ScTe₃ in P-3m1 / r2SCAN+D4 / layer exfoliation energy: 15.4 meV Å⁻²
ordered Zr₀.₅Ti₀.₅Se₂ in C2/m / r2SCAN+rVV10 / layer exfoliation energy: 20.2 meV Å⁻² / exfoliation energy: 79 meV per atom / monolayer E_vac − E_VBM: 5.63 eV / electron affinity (EA) of a single layer: 5.46 eV
MgSnTe2 in P3m1 / r2SCAN+rVV10 / layer exfoliation energy: 55.1 meV Å⁻² / exfoliation energy: 242 meV per atom / exfoliation energy E_exf with the layer frozen at its bulk geometry: 67.1 meV Å⁻² / vacuum level difference between the two sides of the monolayer: 2.40 eV / layer thickness between outermost atomic planes: 5.13 Å
C₂₀H₂₀N₂O₈Zn in P-1 / r2SCAN+rVV10 / layer exfoliation energy: 19.4 meV Å⁻² / exfoliation energy: 40 meV per atom / monolayer E_vac − E_VBM: 5.37 eV / electron affinity (EA) of a single layer: 3.38 eV
MnSiS4 in C2/m / r2SCAN+rVV10 / layer exfoliation energy: 18.4 meV Å⁻² / exfoliation energy: 58 meV per atom / monolayer E_vac − E_VBM: 6.28 eV / electron affinity (EA) of a single layer: 5.45 eV
PdCrSe4 in C2/m / r2SCAN+rVV10 / layer exfoliation energy: 28.4 meV Å⁻² / exfoliation energy: 109 meV per atom / exfoliation energy E_exf with the layer frozen at its bulk geometry: 37.9 meV Å⁻² / interlayer binding energy for an energetically more favourable stacking: 29.1 meV Å⁻² / monolayer density of states at the Fermi level: 0.36 per eV per atom
C2H5LiS in P21/c / r2SCAN+rVV10 / layer exfoliation energy: 8.6 meV Å⁻² / exfoliation energy: 12 meV per atom / monolayer E_vac − E_VBM: 4.66 eV / electron affinity (EA) of a single layer: 0.88 eV
AgMo6Te6 in C2/m / r2SCAN+rVV10 / layer exfoliation energy: 22.3 meV Å⁻² / exfoliation energy: 72 meV per atom / monolayer density of states at the Fermi level: 0.32 per eV per atom / single-layer work function Φ: 4.97 eV / layer thickness between outermost atomic planes: 6.40 Å
UTiSe₄ in P2/m / r2SCAN+rVV10 / layer exfoliation energy: 18.7 meV Å⁻² / exfoliation energy: 80 meV per atom / monolayer density of states at the Fermi level: 0.42 per eV per atom / single-layer work function Φ: 5.36 eV
ordered Sn₀.₅Ge₀.₅S in P2₁/m / r2SCAN+rVV10 / layer exfoliation energy: 30.2 meV Å⁻² / exfoliation energy: 127 meV per atom / vacuum level difference between the two sides of the monolayer: 0.43 eV
Sc₃SeBr₇ in P3m1 / r2SCAN+rVV10 / layer exfoliation energy: 12.9 meV Å⁻² / exfoliation energy: 59 meV per atom / vacuum level difference between the two sides of the monolayer: 0.21 eV / layer thickness between outermost atomic planes: 3.10 Å / monolayer strain on release from the crystal: 0.2 %
Al₂Si₂O₅(OH)₄ in Cc / r2SCAN+rVV10 / layer exfoliation energy: 33.3 meV Å⁻² / exfoliation energy: 45 meV per atom / exfoliation energy E_exf with the layer frozen at its bulk geometry: 49.6 meV Å⁻² / vacuum level difference between the two sides of the monolayer: 3.00 eV